DFT results

HSE06 hybrid DFT predicts that orthorhombic CaW2O6 in Pnma has a ρ of 7.27 g/cc and a ΔE vs. competing phases of 107 meV atom⁻¹. r²SCAN+rVV10 gives Cu2ZnSnO4 in Cmcm a ρ of 6.44 g/cc, a cohesive energy per atom of 4.37 eV per atom and a Fermi-level density of states of 0.027 per eV per atom.